DFT results

[r2SCAN] BeCsF3 (space group Pnma): elastic tensor component C11 = 46.8 GPa, elastic tensor component C12 = 26.7 GPa, elastic tensor component C13 = 8.3 GPa, elastic tensor component C22 = 42.3 GPa, elastic tensor component C23 = 8.7 GPa, elastic tensor component C33 = 23.5 GPa
[HSE06] W5Ta (space group Cmmm): N(E) within ~0.2 eV of EF = 0.243 states/eV per atom
[r2SCAN] Pt2PdCa5 (space group I4/mcm): total DOS at the Fermi energy calculated with SOC = 0.40 per eV per atom
[r2SCAN] Sn2La2Sr (space group P4/mbm): calculated band gap with SOC = 0.00 eV
[r2SCAN] Ag2PdS2O8 (space group P-1): energy spacing of the two uppermost valence bands = 0.04 eV
[r2SCAN+rVV10 with HSE06 band edges] InAl2As3 (space group Cc), Al on In's site, in the growth that favours it most: charge-state 0 formation energy (EF at the VB maximum) = 0.07 eV
[r2SCAN+rVV10] HoLaK2S4 (space group P2/m): effective hole mass along a direction 4° from the a axis = 0.71 m_0, effective hole mass parallel to b = 0.94 m_0, hole eff. mass (4° from ab-plane normal) = 3.7 m_0
[PBEsol] AlRbSbH(11-20) surface (space group R3m), film 4.4 angstroms in thickness: surface energy γ = 0.38 J m⁻²
[PBEsol] Ca2KRbSb2 (space group P4mm): lowest Γ-point phonon frequency excluding acoustic modes (imaginary reported as negative) = 47.53 cm⁻¹, mean clamped-ion dielectric constant = 6.250, average lattice thermal conductivity at 300 K = 1.004 W/(m·K), phonon thermal conductivity κph in the plane normal to c at 300 K = 1.211 W/(m·K), lattice thermal conductivity in the c direction at 300 K = 0.591 W/(m·K), isotopically pure lattice thermal conductivity κ_pure at 300 K, averaged over x, y and z = 1.018 W/(m·K)
[r2SCAN+rVV10 with HSE06 band edges] Al2TeSe2 (space group I4_1md), antisite Te on the Al sublattice (Te_Al) (remark: further charges may be stable): zero-phonon transition energy for electron capture by the q = 0 defect = 1.93 eV, Franck–Condon relaxation energy on electron trapping by the 0 charge state = 0.56 eV, mean phonon energy Eph for capture of an electron by the 0 charge state = 22 meV, lower bound on the electron–phonon coupling strength (Huang–Rhys S) for electron capture at defect charge 0 = 25.2, classical ΔEb for nonradiative electron capture at charge 0 = 0.84 eV, luminescence band maximum for radiative capture of an electron by the defect with charge 0 = 1.37 eV
[r2SCAN] Au10Cu2Ca (space group Fmmm): shortest Cu–Au bond length = 2.63 Å, minimum Au–Au interatomic distance = 2.70 Å, shortest Ca–Au bond length = 3.17 Å
[DD-r2SCANH with spin-orbit coupling] α-bismuth tetratitanate: calculated band gap = 3.88 eV; vs experiment: optical gap = 3.24 eV (monoclinic, powder, UV-Vis diffuse reflectance)
[r2SCAN] magnesium tin nitride (MgSnN2) (space group I-42d) (remark: signs depend on the cell's orientation): ionic Pockels coefficient r63 = 1.28 pm/V, ionic Pockels coefficient r41 = 1.05 pm/V
[r2SCAN shifted to the HSE06 gap] Li2GeS3 (space group Cmc21): zero-frequency electronic refractive index = 2.12, high-frequency dielectric constant ε∞ = 4.50, 589 nm refractive index = 2.21, double refraction at long wavelengths = 0.052, Δn at 589 nm = 0.071, reciprocal dispersive power = 18
[r2SCAN+rVV10] Ru2SO6 (space group P-1): largest atomic magnetic moment = 0.75 Bohr magnetons, magnetic polarization J = 0.01 T, unsigned degree of spin polarisation at EF = 8 %
[r2SCAN] VSc2LiN4 (space group C2/m), NSP calculation: calculated Eg (direct) = 0.68 eV